DFT results

HSE06 hybrid DFT run on triclinic AlGaP₂Te₄Se₄ [P1, triclinic], +0.5% uniaxial strain along [100] (remark: doubtful) finished: hole mass (harmonic mean over directions) = 0.526 m_e
DFT (PBEsol) run on hexagonal RbCoO₂ [P6₃/mmc, hexagonal] finished: hole mass (harmonic mean over directions) = 5.410 m_e, shear modulus (Hill average) = 80.43 GPa, Young's modulus (Hill average) = 202.4 GPa, elastic constant C11 = 283.4 GPa, elastic constant C12 = 92.21 GPa, elastic constant C13 = 65.93 GPa
DFT-LDA run on trigonal BaAg₂C₂O₆ [P3̄, trigonal], on the lattice of PbAg2C2O6 (remark: doubtful) finished: hole mass (harmonic mean over directions) = 2.496 m_e
HSE06 hybrid DFT run on Hf2Ni2AlAs [I-42d], +1% uniaxial strain along [001] (remark: doubtful) finished: hole mass (harmonic mean over directions) = 0.509 m_e
DFT (PBEsol) run on monoclinic Y₄Te₃Se₂S₂ [C2, monoclinic] (remark: doubtful) finished: hole mass (harmonic mean over directions) = 0.581 m_e
DFT (PBEsol) run on Li2InGaSe4 [I-4] finished: hole mass (harmonic mean over directions) = 0.464 m_e, shear modulus (Hill average) = 15.02 GPa, Young's modulus (Hill average) = 39.52 GPa, elastic constant C11 = 47.32 GPa, elastic constant C12 = 25.76 GPa
rVV10 run on triclinic Mg₂MnI₃Br₃ [P1, triclinic] (remark: doubtful) finished: hole mass (harmonic mean over directions) = 0.852 m_e
GLLB-SC run on WMoS₃Te, nanosheet, +0.8% biaxial strain in its plane finished: hole mass (harmonic mean over directions) = 2.374 m_e
r²SCAN+rVV10 run on trigonal W₂Mo₂SeTe₇ [P3m1, trigonal] finished: hole mass (harmonic mean over directions) = 1.482 m_e
vdW-DF3-opt1 run on orthorhombic Mg₂PdO₄ [Cmmm, orthorhombic] finished: hole mass (harmonic mean over directions) = 1.901 m_e
SCAN+rVV10 run on K2H2Se [C2/c] (remark: doubtful) finished: hole mass (harmonic mean over directions) = 3.276 m_e
mTASK run on rhombohedral MgZnSe₂ [R3m, rhombohedral] finished: hole mass (harmonic mean over directions) = 0.504 m_e